Compound & Symmetry & Functional & Molar heat capacity Cp at 300 K using the PBEsol functional [J/(mol K)] \\
\hline
MoP & P-6m2 & PBEsol, quasi-harmonic to first order, at constant pressure, with the electrons' part, if any & 42.8 \\